Simulation summary

According to r2SCAN+U, triclinic Cd2Co3O8 (space group No. 2) has an effective mass of holes at 14° to the ac-plane normal of 1.7 m_0, a hole eff. mass (21° from ab-plane normal) of 2.9 m_0 and a hole effective mass at 14 degrees from the crystallographic a direction of 14 m_0.

According to r2SCAN+U+rVV10, tetragonal KMnBr2Cl (space group No. 123) has a hole effective mass in the ab plane of 1.1 m_0 and a m*_h,∥c of 5.3 m_0.

According to r2SCAN+U, CuCoF5 (space group Immm) has a m*_h,∥c of 0.59 m_0, a b-axis hole mass m_h,b of 16 m_0 and a m_h* (∥ a) of 20 m_0.

At the r2SCAN meta-GGA level, trigonal Ac2O2Se (space group No. 164) shows a hole effective mass in the ab plane of 1.1 m_0 and a m*_h,∥c of 3.5 m_0.

According to r2SCAN meta-GGA, K2MnRh2S6 (space group C2/m) has a hole effective mass at 4 degrees from the crystallographic a direction of 0.97 m_0, a b-axis hole mass m_h,b of 1.2 m_0 and a hole eff. mass (4° from ab-plane normal) of 4.4 m_0.

According to r2SCAN+rVV10, Cs2S5 (space group P212121) has a b-axis hole mass m_h,b of 4.0 m_0, a m_h* (∥ a) of 9.1 m_0 and a m*_h,∥c of 11 m_0.

According to r2SCAN+rVV10, CuS2Cl (space group P21/c) has a m_h* (∥ a) of 0.94 m_0, a b-axis hole mass m_h,b of 1.3 m_0 and a m_h* (⊥ ab plane) of 22 m_0.

According to r2SCAN+rVV10, monoclinic CsNaZnCl4 (space group No. 11) has a b-axis hole mass m_h,b of 0.77 m_0 and a hole effective mass at 7° from the normal to the bc plane of 18 m_0.

At the r2SCAN+rVV10 level, monoclinic InSbSe (space group No. 8) shows a hole effective mass at 4° from the normal to the bc plane of 0.34 m_0, a m_h at 4° to [001] of 0.75 m_0 and a b-axis hole mass m_h,b of 2.2 m_0.

According to r2SCAN meta-GGA, monoclinic Cs2K2B10O17 (space group No. 15) has a m*_h,∥c of 2.0 m_0, a b-axis hole mass m_h,b of 7.0 m_0 and a m_h* (⊥ bc plane) of 26 m_0.

At the r2SCAN+rVV10 level, C4H11NO2S (space group Pmn21) shows a b-axis hole mass m_h,b of 0.81 m_0, a m_h* (∥ a) of 3.2 m_0 and a m*_h,∥c of 4.1 m_0.

At the r2SCAN+rVV10 level, hexagonal W3MoSe8 (space group No. 187) shows a hole effective mass in the ab plane of 0.80 m_0 and a m*_h,∥c of 3.0 m_0.

According to r2SCAN+rVV10, tetragonal CsTlSnCl4 (space group No. 107) has a hole effective mass in the ab plane of 0.18 m_0.

At the r2SCAN+U+rVV10 level, trigonal K3HgMn2Cl9 (space group No. 164) shows a hole effective mass in the ab plane of 2.9 m_0 and a m*_h,∥c of 4.5 m_0.

According to r2SCAN+rVV10, triclinic C22H30CdCl2N10O6S2 (space group No. 2) has a hole effective mass at 22° from [1−11] of 1.9 m_0 and a hole effective mass at 19° from [011] of 7.3 m_0.

At the r2SCAN+U level, triclinic Sr13Mn8O30 (space group No. 2) shows a hole effective mass at 9° from [111] of 9.2 m_0, a hole effective mass at 14° from [11−1] of 18 m_0 and a hole effective mass at 24° from [1−10] of 45 m_0.

According to r2SCAN+U, tetragonal K2ZnCoF6 (space group No. 123) has a hole effective mass in the ab plane of 13 m_0.

According to r2SCAN meta-GGA, monoclinic ZnCm2TiO6 (space group No. 14) has a hole eff. mass (7° from ab-plane normal) of 6.4 m_0, a b-axis hole mass m_h,b of 14 m_0 and a hole effective mass at 7 degrees from the crystallographic a direction of 15 m_0.

At the r2SCAN meta-GGA level, monoclinic Na3Nd(BO3)2 (space group No. 14) shows a hole effective mass at 11 degrees from the crystallographic a direction of 2.5 m_0, a b-axis hole mass m_h,b of 24 m_0 and a hole eff. mass (11° from ab-plane normal) of 32 m_0.

According to r2SCAN+U, tetragonal Ra2TiTaO6 (space group No. 139) has a hole effective mass in the ab plane of 3.2 m_0.

At the r2SCAN+U+rVV10 level, monoclinic Na2VCl5 (space group No. 12) shows a b-axis hole mass m_h,b of 40 m_0.

According to r2SCAN+rVV10, orthorhombic K2BeSiSe4 (space group No. 70) has a b-axis hole mass m_h,b of 0.81 m_0, a m_h* (∥ a) of 0.81 m_0 and a m*_h,∥c of 5.9 m_0.

According to r2SCAN+rVV10, rhombohedral RbIBrF (space group No. 160) has a hole effective mass in the ab plane of 2.6 m_0 and a m*_h,∥c of 7.7 m_0.

At the r2SCAN+rVV10 level, monoclinic Cu2MoO4(SeO3) (space group No. 14) shows a hole eff. mass (13° from ab-plane normal) of 5.1 m_0 and a hole effective mass at 13 degrees from the crystallographic a direction of 8.9 m_0.

At the r2SCAN meta-GGA level, orthorhombic RbSO3F (space group No. 62) shows a m_h* (∥ a) of 8.3 m_0 and a b-axis hole mass m_h,b of 29 m_0.

According to r2SCAN+U, rhombohedral NiSnO3 (space group No. 148) has a hole effective mass in the ab plane of 4.4 m_0.

At the r2SCAN meta-GGA level, trigonal CsNaSiH6 (space group No. 149) shows a hole effective mass in the ab plane of 2.9 m_0 and a m*_h,∥c of 1.3 m_0.

At the r2SCAN meta-GGA level, monoclinic In3AlN4 (space group No. 8) shows a b-axis hole mass m_h,b of 0.42 m_0, a m_h at 7° to [001] of 2.1 m_0 and a hole effective mass at 7° from the normal to the bc plane of 2.9 m_0.

At the r2SCAN meta-GGA level, tetragonal Li2MgZnAs2 (space group No. 115) shows a hole effective mass in the ab plane of 0.48 m_0 and a m*_h,∥c of 0.50 m_0.

According to r2SCAN+rVV10, rhombohedral PbSb2Te4 (space group No. 166) has a hole effective mass in the ab plane of 0.14 m_0 and a m*_h,∥c of 0.51 m_0.

At the r2SCAN+rVV10 level, trigonal Cu3P2Se8 (space group No. 164) shows a hole effective mass in the ab plane of 1.6 m_0 and a m*_h,∥c of 2.6 m_0.

At the r2SCAN meta-GGA level, monoclinic AgGaP2O7 (space group No. 14) shows a hole eff. mass (18° from ab-plane normal) of 9.6 m_0 and a b-axis hole mass m_h,b of 19 m_0.